First-principles data

DFT (PBEsol) predicts that TaZrCN (space group P3m1, no. 156) has a unit-cell volume (4 atoms) of 46.79 Å³.